Calculated properties

crystal & symmetry & method & result \\
\hline
AgN3O4 & Pbca & r²SCAN & hull distance 257 meV atom⁻¹; cohesive energy of the solid 3.54 eV atom⁻¹; crystal density 3.61 g/cm^3 \\
C₃₂H₂₈CaO₁₄PbS₄ & C2/m & r2SCAN+rVV10 & hull distance 217 meV atom⁻¹; cohesive energy of the solid 5.04 eV atom⁻¹; crystal density 2.03 g/cm^3; spin-orbit-corrected formation energy per atom -0.418 eV atom⁻¹ \\